CuCe2LaN4 (Cmcm, No. 63) was studied in r²SCAN, where its average QTAIM atomic volume of La equals 19.9 Å^3, its average QTAIM atomic volume of Ce equals 16.2 Å^3, its average QTAIM atomic volume of Cu equals 11.1 Å^3 and its average QTAIM atomic volume of N equals 14.2 Å^3.

Within r2SCAN+rVV10, Sn3Bi (Fm-3m) is found to have an atomic volume of 27.7 Å³ per atom.

Within r²SCAN, HgRb2CsH5 (I4/mcm, No. 140) is found to have an average QTAIM atomic volume of Cs of 39.6 Å^3, an average QTAIM atomic volume of Rb of 29.8 Å^3, an average QTAIM atomic volume of Hg of 30.2 Å^3 and an average QTAIM atomic volume of H of 14.4 Å^3.

Within r2SCAN+rVV10, ThK2SeS2 (C2/m, No. 12) is found to have an rms vibrational amplitude of Se in the a direction at 298 K of 0.110 Å, a r.m.s. amplitude of vibration of selenium parallel to the b axis at 298 K of 0.099 Å, a Se c-axis RMS displacement at 298 K of 0.108 Å, an rms vibrational amplitude of S in the a direction at 298 K of 0.105 Å, a r.m.s. amplitude of vibration of sulfur parallel to the b axis at 298 K of 0.111 Å and a S c-axis RMS displacement at 298 K of 0.107 Å.

SnLaTlCl6 (P-31c, No. 163) was studied in r2SCAN+rVV10, where its average partial charge on thallium by Bader partitioning equals 0.79 e, its average partial charge on lanthanum by Bader partitioning equals 2.11 e, its average partial charge on tin by Bader partitioning equals 1.36 e and its average partial charge on chlorine by Bader partitioning equals -0.71 e.

Within r2SCAN with spin–orbit coupling, holes in half-Heusler AlLiGe (remark: The undoped crystal's own electrons and holes change the coefficient by 10 μV/K or more up to 10¹⁸ per cm³ at 300 K, up to 10¹⁹ at 600 K and up to 10²⁰ at 900 K, and the second set's often at heavier doping and lower temperature too. Those values hang on the gap, and on giving electrons and holes the same relaxation time. r2SCAN usually makes a gap too narrow. HSE06 gives these bands a gap of 0.35 eV) is found to have a Seebeck coefficient (1e+18 cm⁻³ doping, 600 K) of 55 μV K⁻¹, a Seebeck coefficient (1e+19 cm⁻³ doping, 600 K) of 264 μV K⁻¹, a Seebeck coefficient (1e+20 cm⁻³ doping, 600 K) of 179 μV K⁻¹ and a Seebeck coefficient (1e+21 cm⁻³ doping, 600 K) of 59 μV K⁻¹.

wurtzite BeSe (P6_3mc, No. 186) was studied in r²SCAN, where its net magnetization equals 0.00 Bohr magnetons per atom.

Within r²SCAN, Sc4AsSe3 (I4/mmm) is found to have a crystal elongation from the Wulff construction of 1, a flatness of the Wulff construction of 1.02, a weighted surface energy of the Wulff shape of 0.571 J m-2, a formation energy ΔEf for a 5 nm crystallite of -1.682 eV per atom and an equilibrium morphology sphericity of 0.81.

Holes in ZnAgPS4 (Pna2_1, No. 33) was studied in HSE06 with spin–orbit coupling, where its Seebeck coefficient (1e+18 cm⁻³ doping, 600 K) equals 655 μV K⁻¹, its Seebeck coefficient (1e+19 cm⁻³ doping, 600 K) equals 458 μV K⁻¹, its Seebeck coefficient (1e+20 cm⁻³ doping, 600 K) equals 270 μV K⁻¹ and its Seebeck coefficient (1e+21 cm⁻³ doping, 600 K) equals 118 μV K⁻¹.

Within r2SCAN+rVV10, I-42d AgGaS2(101) on P42/ncm AuBr(001) is found to have a W_sep of 0.22 J m-2, a minimum interfacial distance of 3.03 Å and an interface dipole Δ of 0.31 eV.

selenium replacing silicon at the interface between NiSi2(001) and Si(001) (1.69×10¹⁴ cm⁻²) was studied in HSE (remark: a lone dopant may differ; an idealized interface; the same calculation in r2SCAN failed its lab check), where its ΦBn equals 0.30 eV and its ΦBp equals 0.85 eV.

SnLa2O2S3 (Pnma, No. 62) was studied in r²SCAN, where its linear thermal expansion coefficient αa at 300 K equals 10.4 ppm/K, its linear thermal expansion coefficient αb at 300 K equals 17.6 ppm/K and its lattice thermal expansion coefficient (1/c)(dc/dT) at 300 K equals 11.4 ppm/K.

Rb3BAs2 (C2/c, No. 15) was studied in r2SCAN+rVV10, where its mean on-site force constant Φii of Rb equals 27 N/m, its mean on-site force constant Φii of B equals 249 N/m and its mean on-site force constant Φii of As equals 141 N/m.

Cd3Hg2S4Te (R3m, No. 160) was studied in PET-OMat-S (machine-learned potential), where its atomic volume equals 28.3 Å³ per atom.

Within r2SCAN+U ΔSCF, scaled to measurement, Al3YSrO7 (Cmm2, No. 35) (site: Sr) is found to have an estimated lowest 4f→5d absorption energy of Ce³⁺ of 3.56 eV.

Within r2SCAN+rVV10 and r2SCAN, Bi2Sr5Te2S6 (P-3m1, No. 164) is found to have a vibrational frequency with the highest IR intensity of 191 cm^-1, a maximum IR mode intensity of 1858 km/mol, a sum of IR intensities of 6692 km/mol and a highest polar LO phonon frequency of 290 cm^-1.

Within HSE, a defect pair of a N substitutional on C and a C vacancy defect in 4H-SiC is found to have a pairing energy (positive if bound) for (N_C-Vac_C)^3+ from N_C^+ + Vac_C^2+ of -0.87 eV, a pairing energy (positive if bound) for (N_C-Vac_C)^2+ from N_C^+ + Vac_C^+ of -0.34 eV, a pairing energy (positive if bound) for (N_C-Vac_C)^+ from N_C^+ + Vac_C^0 of 0.15 eV, a pairing energy (positive if bound) for (N_C-Vac_C)^0 from N_C^+ + Vac_C^- of 1.13 eV and a pairing energy (positive if bound) for (N_C-Vac_C)^- from N_C^+ + Vac_C^2- of 1.76 eV.

Within r²SCAN, RuCaO4 (I4_1/amd, No. 141) is found to have a bulk modulus B of 77 GPa.

W2NiSe4Cl2 (P-3m1, No. 164) was studied in HSE, where its calculated minimum vertical gap between the valence and conduction bands equals 1.65 eV.

Within a dielectric-dependent hybrid with spin–orbit coupling, K0.5Na0.5TaO3/SrTiO3 on K0.5Na0.5TaO3(001) (remark: this method failed a lab check: barrier for electrons) is found to have a conduction band step from the first layer to the second layer of -0.030 eV.

GdLa2O3 (P-3m1, No. 164) was studied in r²SCAN, where its atomic volume equals 16.2 Å³ per atom.

CuCoZr2 (Fm-3m, No. 225) was studied in r²SCAN, where its bare Drude plasma energy equals 4.63 eV, its lowest plasmon excitation energy equals 14.56 eV, its −ε1/ε2 at 633 nm equals 0.06, its opaque-surface solar absorptance α_sol equals 45 %, its daylight transmittance of a 10 nm film equals 33 % and its average interband contribution to Im(ε) in the 800–2500 nm range equals 32.

Within HSE, Cu in an interstitial position in β-WO3 (Pbcn, No. 60) is found to have a transition level ε(2+/3+) measured from the VBM of 0.36 eV, a transition level ε(2+/3+) measured down from the CBM of 2.52 eV, a transition level ε(+/2+) measured from the VBM of 2.52 eV, a transition level ε(+/2+) measured down from the CBM of 0.36 eV, a transition level ε(0/+) measured from the VBM of 2.88 eV and a transition level ε(0/+) measured down from the CBM of 0.00 eV.

Within r²SCAN, Ca11Sr (P4/mmm, No. 123) is found to have a bulk modulus divided by modulus of rigidity of 2.01, a longitudinal wave velocity of 4.16 km/s, a transverse speed of sound of 2.28 km/s, a Debye-averaged speed of sound of 2.54 km/s, a characteristic Debye temperature Θ of 214 K and a κph,min of 0.39 W/mK.

Within r²SCAN, AlZn3Au4Sr2 (P-4m2, No. 115) is found to have a reflectivity for light of wavelength 450 nm of 66 %, a reflectivity for light of wavelength 550 nm of 69 %, a reflectivity for light of wavelength 633 nm of 71 % and a reflectivity for light of wavelength 650 nm of 71 %.

Within r²SCAN, Al7Mg2Sr3 (R-3m, No. 166) is found to have a formation enthalpy of -0.23 eV per atom.

Within r2SCAN shifted to the HSE06 gap with spin–orbit coupling, BaRb6I8 (Fm-3m, No. 225) is found to have a long-wavelength index of refraction of 1.70, a high-frequency dielectric constant of 2.89, a 589 nm refractive index of 1.74, a reciprocal dispersive power of 25, a direct absorption onset at α = 1 μm⁻¹ of 4.76 eV and a calculated absorption onset relative to the band gap of 0.02 eV.

Co2InSnO6 (R3) (at 600 K) was studied in r2SCAN+U, where its lattice component of thermal conductivity (κl) equals 6.0 W/mK, its κL (isotopically pure) equals 6.0 W/mK, its κph with boundary scattering for 100 nm grains equals 3.9 W/mK, its lattice thermal diffusivity equals 1.7 mm²/s, its isochoric heat capacity per unit volume equals 3.51 MJ/(m³ K) and its heat-capacity-weighted mean anharmonic linewidth relative to frequency (%) equals 2.8.

Within r2SCAN+rVV10, Ga2MgTe4 (I-4, No. 82) is found to have a single-crystal elastic constant C16 of 0.7 GPa.

CsGa3Se2O6F6 (P6_3mc, No. 186) (T/K = 600) was studied in r²SCAN, where its lattice component of thermal conductivity (κl) equals 1.3 W/mK, its κL (isotopically pure) equals 1.3 W/mK, its κph with boundary scattering for 100 nm grains equals 1.2 W/mK, its lattice thermal diffusivity equals 0.51 mm²/s, its isochoric heat capacity per unit volume equals 2.59 MJ/(m³ K) and its heat-capacity-weighted mean anharmonic linewidth relative to frequency (%) equals 5.7.

ZnFe2MnN (P4/mmm, No. 123) was studied in N12, where its lowest optical-branch frequency at the BZ center (negative for an imaginary mode) equals 106.5 cm^-1.

ZnCd2HgMg4Sb16 (P1, No. 1) was studied in r2SCAN+rVV10, where its highest principal lattice thermal conductivity (LTC) at 300 K from an r2SCAN phonon BTE calculation equals 0.56 W/mK.